DFT results

| Formula | Symmetry | Functional | Reflectance (450 nm) [%] | Reflectance (550 nm) [%] | Reflectance (633 nm) [%] | Reflectance (650 nm) [%] |
|---|---|---|---|---|---|---|
| YAg₅ | F4̄3m, #216 | DFT (r2SCAN) | 52 | 62 | 67 | 66 |
| ScZrAg₆ | C2/m, #12 | DFT (r2SCAN) | 43 | 43 | 52 | 54 |
| Cs4RbCa3Br12 | Im-3m | r2SCAN+rVV10 | 7 | 6 | 6 | 6 |
| Heusler LuAu₂In | - | DFT (r2SCAN) | 59 | 79 | 83 | 83 |
| Ag₂CuIn | I4̄m2, #119 | DFT (r2SCAN) | 59 | 64 | 74 | 76 |
| YCoP | I4₁md, #109 | DFT (r2SCAN) | 33 | 52 | 58 | 59 |
| BaHfZnAs₃ | P2₁/m, #11 | r2SCAN+rVV10 | 32 | 36 | 39 | 39 |
| Fe₃Co₄Ge | P4/mmm, #123 | DFT (r2SCAN) | 53 | 55 | 60 | 59 |